Calculated properties

Compound & Symmetry & Case & Functional & Theoretical E$_{gap}$ at the surface [eV] \\
\hline
Y3CuSiS7 & P63 & (11-20) surface, ending in Y over YS & r2SCAN meta-GGA & 1.31 \\
NbO2 & P21/c & (10-1) surface, ending in O over O and Nb & r2SCAN meta-GGA & 0.41 \\
NaAl5Ti2O12 & Pbam & (010) surface, ending in half a plane of NaAl over O & r2SCAN meta-GGA & 2.99 \\
cubic K2PtBr6 & Fm-3m & (111) surface, ending in KBr3 over Pt & r2SCAN+rVV10 & 1.22 \\
LiO$_9$P$_3$Sr & P-1 & (0 0 1) surface, terminated by O over P, O, O and 2 O & r2SCAN meta-GGA & 5.17 \\
HfNi$_4$Sb$_4$Ti$_2$ & I-42m & (1 0 1) surface, terminated by a half-occupied layer of Sb over Ni & r2SCAN meta-GGA & 0.15 \\
bismuth disulfide & P2$_1$ & (1 0 0) surface, terminated by S over S and BiS & r2SCAN+rVV10 & 1.01 \\